Computed values

According to HSE06, BaSrCa2As2O (I4mm) has a conventional cell volume of 361.8 Å³ and a number of formula units Z of 2. At the r²SCAN+rVV10 level, monoclinic Ca₃AsP (P2₁/c, No. 14) shows a unit cell volume (20 atoms) of 527.2 Å³ and a volume per atom of 26.36 Å³. At the GFN1-xTB (tight binding) level, triclinic HfGeSi₄N₈ (P1, No. 1) shows a unit cell volume (Z = 1) of 157.9 Å³. At the r²SCAN+rVV10 level, rhombohedral Ti₃N (R3̄c, No. 167) shows a unit-cell volume (hexagonal axes) of 328.1 Å³, a number of atoms in the cell of 24 and a volume per atom of 13.67 Å³. According to HSE06, rhombohedral BiCuTeSe (R3m, No. 160) has a unit cell volume (hexagonal axes, Z = 3) of 334.0 Å³. At the r²SCAN level, trigonal In₃AlN₃P (P3m1, No. 156) shows a conventional cell volume (8 atoms) of 131.0 Å³. According to PET-OMat-S (machine-learned potential), orthorhombic AlPb₂TaO₆ (Pmm2, No. 25) has a volume of the conventional unit cell (Z = 1) of 125.7 Å³ and a volume per atom of 12.57 Å³. According to vdW-DF2, orthorhombic Y₂OsNiGe₄ (Amm2, No. 38) has a unit cell volume of 328.8 Å³ and a number of atoms in the cell of 16. According to r²SCAN, orthorhombic CaTiTeO₆ (Pna2₁, No. 33) has a volume of the conventional unit cell (Z = 4) of 424.8 Å³ and a volume per atom of 11.80 Å³. At the PBEsol level, orthorhombic Ti₂ZnSn (Pmmm, No. 47) shows a conventional cell volume (Z = 1) of 66.82 Å³. According to HSEsol, orthorhombic Ba₂LuO₃F (Pnma, No. 62) has a cell volume (28 atoms) of 490.6 Å³. At the HSE06 level, monoclinic BaTiAs₂O₈ (C2/m, No. 12) shows a cell volume V of 360.7 Å³ and a number of atoms in the cell of 24.